Calculated properties

At the PET-OMat-S (machine-learned potential) level, monoclinic MoFeY2CSi2 in #8 shows a V/N of 16.5 Å³/atom. At the r²SCAN level, monoclinic FeAs4 in #15 shows an electron occupation of the 3d subshell per iron atom of 7.0, a VBM-referenced center of mass of the occupied Fe 3d partial DOS of -1.34 eV, an electron occupation of the 4s subshell per arsenic atom of 1.7, a VBM-referenced center of mass of the occupied As 4s partial DOS of -11.17 eV, an electron occupation of the 4p subshell per arsenic atom of 3.3 and a VBM-referenced center of mass of the occupied As 4p partial DOS of -3.83 eV. According to r²SCAN, Sr3Mg2Au3Sn in Amm2 has an ωp of 3.11 eV, a root-mean-square Fermi velocity of 4.15 ×10⁵ m/s, a ρ·λ of 23.4 ×10⁻¹⁶ Ω m², a min. plasma freq. of 2.05 eV, a max. plasma freq. of 3.93 eV and a ρλ along the most favorable axis of 14.9 ×10⁻¹⁶ Ω m². At the r2SCAN+rVV10 level, monoclinic ClO2RuF6 in #13 shows a Curie–Weiss θ of -14 K. According to r²SCAN, rhombohedral Zn3SrRb2F12 in #166 has a mean atoms-in-molecules (AIM) basin volume for Rb of 27.0 Å³, a mean atoms-in-molecules (AIM) basin volume for Sr of 16.3 Å³, a mean atoms-in-molecules (AIM) basin volume for Zn of 7.5 Å³ and a mean atoms-in-molecules (AIM) basin volume for F of 14.9 Å³. According to r²SCAN, Si has a ΔHf of 0.00 eV atom⁻¹. At the PET-OMAD-S (machine-learned potential) level, trigonal PbGe8Si3 in #156 shows a softest optical mode frequency at q = 0 (negative if unstable) of 28.24 cm-1. At the r2SCAN+rVV10 level, Cs2US3 in C2/m shows a valence-band separation Ev1 − Ev2 within the VBM spin channel of 0.00 eV. According to HSE06+D3, monoclinic HgNO3 in #4 has a theoretical smallest direct gap of 4.45 eV, a density of 5.61 g cm⁻³ and a decomposition energy (negative if stable) of 6 meV/atom. According to r²SCAN, monoclinic Ti2AlO5 in #12 (remark: the magnetic order is undecided) has a net spin moment of 0.12 μB/atom. At the r2SCAN+U level, triclinic CuEr2Ge4O12 in #2 shows a VBM offset between the two spin channels of 0.16 eV and an energy of the other spin channel's band edge above the conduction band minimum of 1.11 eV. According to r2SCAN+rVV10, rhombohedral SnSc3Na3Se8 in #166 has an average net Bader charge per Na atom of 0.86 e, an average net Bader charge per Sc atom of 1.82 e, an average net Bader charge per Sn atom of 1.39 e and an average net Bader charge per Se atom of -1.18 e. According to r2SCAN+rVV10 with HSE06 band edges, a MgAl2O4(111)/AlGa3N4(010) [wurtzite (11-20)] junction has a VBM of the film relative to the substrate of -1.45 eV and a CBM of the film relative to the substrate of 2.09 eV. At the HSE06 + SOC level, monoclinic IrAgS2 in #11 shows an intrinsic electrical conductivity in the most conductive direction divided by the relaxation time at 900 K of 0.00032 ×10¹⁸ per Ω m s, an undoped conductivity-to-relaxation-time ratio in the second most conductive principal direction at 900 K of 0.00028 ×10¹⁸ per Ω m s and a σ/τ (no doping, third principal direction, T = 900 K) of 0.00025 ×10¹⁸ per Ω m s. At the r2SCAN+rVV10 level, α-AuSe in #12 shows an ωp of 1.81 eV, a root-mean-square Fermi velocity of 5.39 ×10⁵ m/s, a ρ·λ of 83.3 ×10⁻¹⁶ Ω m², a min. plasma freq. of 0.19 eV, a max. plasma freq. of 2.24 eV and a ρλ along the most favorable axis of 54.4 ×10⁻¹⁶ Ω m². According to Stillinger-Weber (force field), rhombohedral Hg2Cd2SSe3 in #160 (remark: without LO-TO splitting) has a highest Γ-point phonon frequency of 358 cm-1. According to r2SCAN+rVV10, amorphous Nb0.43Ta0.3Ti0.27O2.365 (remark: a learned potential made the glass) has a high-frequency dielectric constant ε∞ of 4.62 and a static dielectric constant of 25.1. According to r²SCAN, hexagonal Ni3EuN3 in #191 has a density of 7.29 g cm⁻³, a decomposition energy (negative if stable) of 559 meV/atom, a cohesive energy per atom of 4.15 eV atom⁻¹ and an electronic density of states at the Fermi level N(EF) of 0.84 per eV per atom. At the DD-r2SCANH with spin-orbit coupling level, rhombohedral GeSi7C8 in #160 shows a theoretical bandgap of 2.75 eV. According to r²SCAN, cubic Ag3LiRb4F12 in #229 has a closest Ag–F contact distance of 2.11 Å, a closest Li–F contact distance of 2.18 Å and a closest Rb–F contact distance of 3.04 Å. At the r²SCAN level, orthorhombic PdSc2S in #63 shows a spectral width of the hyperbolic regime of 0.00 eV and an average interband dielectric loss factor ε″ over the 800–2500 nm band of 23. According to r2SCAN+rVV10, alpha-Tl2TeO3 in #50 has a principal EFG component Vzz at the Te site of -45.3 ×10²¹ V/m² and an asymmetry parameter η of the Te EFG tensor of 0.06. According to r2SCAN+rVV10, orthorhombic MgSrBaAsP in #36 has a bulk modulus of 44 GPa. According to r2SCAN+U+rVV10, triclinic C6H12K2MnN8O16 in #2 has a stiffness matrix element C11 of 36.5 GPa, a stiffness matrix element C12 of 19.9 GPa, a stiffness matrix element C13 of 20.3 GPa, a stiffness matrix element C22 of 83.9 GPa, a stiffness matrix element C23 of 23.8 GPa and a stiffness matrix element C33 of 39.8 GPa. According to r2SCAN+rVV10, monoclinic UPb2Na2S6 in #12 has a shear elastic modulus of 17.7 GPa, a modulus of elasticity in tension of 45.1 GPa, a Poisson coefficient of 0.27, a density of 5.28 g cm⁻³, a bulk modulus of 29.2 GPa and a universal anisotropy factor AU of 0.99. According to HSE06, tetragonal Cu2PdFe in #99 has a DOS near EF (about ±0.2 eV) of 0.344 states/eV per atom, a spin polarization P close to the Fermi level of -35.60 % and a largest local spin magnetic moment μ_spin of 3.455 Bohr magnetons. According to r²SCAN, monoclinic Zn9Ni3Y in #12 has a real part of the dielectric constant at a wavelength of 633 nm of -4.9 and an imaginary part of the dielectric constant at a wavelength of 633 nm of 18. According to r²SCAN, the (11-22) face of hexagonal Zn2Sc in #194 has a surface energy σ of 1.41 J m-2. At the HSE06 level, Cu4CdSnS6 in P2/m shows a DOS near EF (about ±0.4 eV) of 0.243 states/eV per atom. At the HSE06 level, trigonal NbAgTeO6 in #163 shows a theoretical bandgap of 2.02 eV. According to r²SCAN, VRh6Pd in P4/mmm has a volume-normalised absorption cross-section of a small spherical particle in water over 400–700 nm of 6.6 μm²/μm³ and a volume-normalised absorption cross-section of a small spherical particle in water over 700–1350 nm of 1.9 μm²/μm³. At the HSE06 + SOC level, electrons in CuMg2InSe4 in Cm shows a Seebeck coefficient α for a doping density of 1e+18/cm³ at 900 K of -404 μV K⁻¹, a Seebeck coefficient α for a doping density of 1e+19/cm³ at 900 K of -218 μV K⁻¹ and a Seebeck coefficient α for a doping density of 1e+20/cm³ at 900 K of -83 μV K⁻¹.